crystal, symmetry, method, remark, result
Ti3CP, Cmcm, r2SCAN, -, magnetic moment 0.00 μB/formula unit
Na4Ag2MnCl8, Pmmm, r2SCAN+rVV10, the magnetic order is undecided, magnetic moment per formula unit 5.00 μB
Ti2Fe4GeSb, P4/mmm, r2SCAN, -, magnetic moment 0.00 μB/formula unit
CoRh3O8, R-3m, r2SCAN+rVV10, another spin order may be lower, magnetic moment 2.07 μB per formula unit
LaCu3O6, P21/m, r2SCAN, -, magnetic moment 0.00 μB per formula unit
Co2Al5, P63/mmc, HSEsol, -, net magnetic moment 0.00 μB per formula unit
CaY4Zn5, P4/mmm, r2SCAN, -, net magnetic moment 0.00 μB per formula unit
MnAlO3, Pnma, HSE06, the magnetic order is undecided, magnetic moment 0.00 μB/formula unit
Rb2CaH4, I4/mmm, r2SCAN, -, net moment m per formula unit 0.00 μ_B
B2 MnPd, -, WC, not the ground state, net moment m per formula unit 4.42 μ_B
Mg3TeO6, R-3, r2SCAN, -, magnetic moment 0.00 μB/formula unit
CaHf7O15, P1, r2SCAN, -, total spin moment per formula unit 0.00 μB
CaCrO4, I41/amd, r2SCAN, -, total spin moment per formula unit 0.00 μB
CdGeO3 perovskite, Pnma, r2SCAN, -, magnetic moment 0.00 μB per formula unit
LiCaScF6, P-31c, r2SCAN, -, total spin moment per formula unit 0.00 μB
Ca4ReN4, P-1, r2SCAN, -, magnetic moment per formula unit 0.00 μB